DFT results

crystal  space group  theory  result
Rb3LiSi4  Pnma, orthorhombic  r²SCAN shifted to the HSE06 gap  calculated offset of the absorption onset above the band gap 0.18 eV; direct optical absorption onset E_onset at 10 μm⁻¹ 2.37 eV; linear absorption coefficient (direct transitions, 589 nm) 0.58 per μm; limiting efficiency of a 0.5-micrometre-thick solar cell based on the direct absorption spectrum 19.5 %
W2O2Te3Se4Cl8  Cc, monoclinic  r²SCAN+U+rVV10 shifted to the HSE06 gap  calculated offset of the absorption onset above the band gap 0.34 eV; direct optical absorption onset E_onset at 10 μm⁻¹ 2.36 eV; linear absorption coefficient (direct transitions, 589 nm) 2.8 per μm; limiting efficiency of a 0.5-micrometre-thick solar cell based on the direct absorption spectrum 22.8 %
BiPS4  Ibca  r²SCAN shifted to the HSE06 gap+SOC  calculated offset of the absorption onset above the band gap 0.09 eV; direct optical absorption onset E_onset at 10 μm⁻¹ 2.39 eV; linear absorption coefficient (direct transitions, 589 nm) 2.6 per μm; limiting efficiency of a 0.5-micrometre-thick solar cell based on the direct absorption spectrum 22.4 %
Sr2Cu3O4Br2  I4/mmm  r²SCAN shifted to the HSE06 gap  calculated offset of the absorption onset above the band gap 1.12 eV; direct optical absorption onset E_onset at 10 μm⁻¹ 3.51 eV; linear absorption coefficient (direct transitions, 589 nm) 0.00 per μm; limiting efficiency of a 0.5-micrometre-thick solar cell based on the direct absorption spectrum 0.8 %
Ca2MnAl2Si4BO16  P-1, triclinic  r²SCAN+U shifted to the HSE06 gap  calculated offset of the absorption onset above the band gap 0.01 eV; direct optical absorption onset E_onset at 10 μm⁻¹ 1.41 eV; linear absorption coefficient (direct transitions, 589 nm) 0.00 per μm; limiting efficiency of a 0.5-micrometre-thick solar cell based on the direct absorption spectrum 15.6 %
LiBaAlAs2  C2/m, monoclinic  r²SCAN shifted to the HSE06 gap  calculated offset of the absorption onset above the band gap 0.18 eV; direct optical absorption onset E_onset at 10 μm⁻¹ 2.59 eV; linear absorption coefficient (direct transitions, 589 nm) 3.8 per μm; limiting efficiency of a 0.5-micrometre-thick solar cell based on the direct absorption spectrum 25.7 %
Bi3InSe6  R3m, rhombohedral  r²SCAN+rVV10 shifted to the HSE06 gap  calculated offset of the absorption onset above the band gap 0.49 eV; direct optical absorption onset E_onset at 10 μm⁻¹ 1.90 eV; linear absorption coefficient (direct transitions, 589 nm) 15 per μm; limiting efficiency of a 0.5-micrometre-thick solar cell based on the direct absorption spectrum 22.2 %
Li2TlNbS4  I-42m  r²SCAN shifted to the HSE06 gap  calculated offset of the absorption onset above the band gap 0.00 eV; direct optical absorption onset E_onset at 10 μm⁻¹ 2.57 eV; linear absorption coefficient (direct transitions, 589 nm) 0.00 per μm; limiting efficiency of a 0.5-micrometre-thick solar cell based on the direct absorption spectrum 13.6 %
MnPtPaO6  C2/c, monoclinic  r²SCAN shifted to the HSE06 gap  calculated offset of the absorption onset above the band gap 0.32 eV; direct optical absorption onset E_onset at 10 μm⁻¹ 2.31 eV; linear absorption coefficient (direct transitions, 589 nm) 0.00 per μm; limiting efficiency of a 0.5-micrometre-thick solar cell based on the direct absorption spectrum 14.2 %
CaTi4O8  C2/m, monoclinic  r²SCAN+U shifted to the HSE06 gap  calculated offset of the absorption onset above the band gap 0.38 eV; direct optical absorption onset E_onset at 10 μm⁻¹ 1.76 eV; linear absorption coefficient (direct transitions, 589 nm) 13 per μm; limiting efficiency of a 0.5-micrometre-thick solar cell based on the direct absorption spectrum 20.7 %
TlBiSnS3  P21/m, monoclinic  r²SCAN+rVV10 shifted to the HSE06 gap  calculated offset of the absorption onset above the band gap 0.34 eV; direct optical absorption onset E_onset at 10 μm⁻¹ 1.99 eV; linear absorption coefficient (direct transitions, 589 nm) 16 per μm; limiting efficiency of a 0.5-micrometre-thick solar cell based on the direct absorption spectrum 24.2 %
YMoN3  P21/m, monoclinic  r²SCAN shifted to the HSE06 gap  calculated offset of the absorption onset above the band gap 0.15 eV; direct optical absorption onset E_onset at 10 μm⁻¹ 2.69 eV; linear absorption coefficient (direct transitions, 589 nm) 1.5 per μm; limiting efficiency of a 0.5-micrometre-thick solar cell based on the direct absorption spectrum 20.8 %
Tl2SbBr5  C2, monoclinic  r²SCAN+rVV10 shifted to the HSE06 gap  calculated offset of the absorption onset above the band gap 0.06 eV; direct optical absorption onset E_onset at 10 μm⁻¹ 2.14 eV; limiting efficiency of a 0.5-micrometre-thick solar cell based on the direct absorption spectrum 20.3 %
Rb2Zn3RuF12  R-3m, rhombohedral  r²SCAN shifted to the HSE06 gap  calculated offset of the absorption onset above the band gap 0.03 eV; direct optical absorption onset E_onset at 10 μm⁻¹ 4.89 eV; linear absorption coefficient (direct transitions, 589 nm) 0.00 per μm; limiting efficiency of a 0.5-micrometre-thick solar cell based on the direct absorption spectrum 2.5 %
Ca3As2P  P-62m, hexagonal  r²SCAN+rVV10 shifted to the HSE06 gap  calculated offset of the absorption onset above the band gap 1.38 eV; direct optical absorption onset E_onset at 10 μm⁻¹ 2.31 eV; limiting efficiency of a 0.5-micrometre-thick solar cell based on the direct absorption spectrum 3.2 %
Ba5Ga4Te4S7  Imm2, orthorhombic  r²SCAN+rVV10 shifted to the HSE06 gap  calculated offset of the absorption onset above the band gap 0.36 eV; direct optical absorption onset E_onset at 10 μm⁻¹ 3.26 eV; linear absorption coefficient (direct transitions, 589 nm) 0.21 per μm; limiting efficiency of a 0.5-micrometre-thick solar cell based on the direct absorption spectrum 15.4 %
NaBa3FeO6  R-3c, rhombohedral  r²SCAN+U shifted to the HSE06 gap  calculated offset of the absorption onset above the band gap 0.05 eV; direct optical absorption onset E_onset at 10 μm⁻¹ 2.76 eV; linear absorption coefficient (direct transitions, 589 nm) 0.00 per μm; limiting efficiency of a 0.5-micrometre-thick solar cell based on the direct absorption spectrum 9.0 %
AgCuZnF6  P-31c  r²SCAN shifted to the HSE06 gap  calculated offset of the absorption onset above the band gap 0.00 eV; direct optical absorption onset E_onset at 10 μm⁻¹ 1.33 eV
CsCr3S3  P63/m  r²SCAN shifted to the HSE06 gap  calculated offset of the absorption onset above the band gap 0.01 eV; direct optical absorption onset E_onset at 10 μm⁻¹ 2.16 eV; limiting efficiency of a 0.5-micrometre-thick solar cell based on the direct absorption spectrum 25.2 %
CuGaAl4Se8  P-42m, tetragonal  r²SCAN shifted to the HSE06 gap  calculated offset of the absorption onset above the band gap 0.36 eV; direct optical absorption onset E_onset at 10 μm⁻¹ 3.45 eV; linear absorption coefficient (direct transitions, 589 nm) 0.00 per μm; limiting efficiency of a 0.5-micrometre-thick solar cell based on the direct absorption spectrum 11.6 %
CaMn4O6  P21  r²SCAN+U shifted to the HSE06 gap  calculated offset of the absorption onset above the band gap 0.09 eV; direct optical absorption onset E_onset at 10 μm⁻¹ 2.32 eV; linear absorption coefficient (direct transitions, 589 nm) 0.00 per μm; limiting efficiency of a 0.5-micrometre-thick solar cell based on the direct absorption spectrum 17.6 %
Ca2YAgSe4  P2/m, monoclinic  r²SCAN+rVV10 shifted to the HSE06 gap  calculated offset of the absorption onset above the band gap 1.23 eV; direct optical absorption onset E_onset at 10 μm⁻¹ 3.44 eV; linear absorption coefficient (direct transitions, 589 nm) 0.063 per μm; limiting efficiency of a 0.5-micrometre-thick solar cell based on the direct absorption spectrum 5.1 %
K2PbGeBr6  R3  r²SCAN+rVV10 shifted to the HSE06 gap  calculated offset of the absorption onset above the band gap 0.03 eV; direct optical absorption onset E_onset at 10 μm⁻¹ 3.01 eV; linear absorption coefficient (direct transitions, 589 nm) 0.00 per μm; limiting efficiency of a 0.5-micrometre-thick solar cell based on the direct absorption spectrum 13.9 %
TlNpS2F  P21/m, monoclinic  r²SCAN+rVV10 shifted to the HSE06 gap  calculated offset of the absorption onset above the band gap 0.12 eV; direct optical absorption onset E_onset at 10 μm⁻¹ 2.47 eV; linear absorption coefficient (direct transitions, 589 nm) 0.00 per μm; limiting efficiency of a 0.5-micrometre-thick solar cell based on the direct absorption spectrum 16.7 %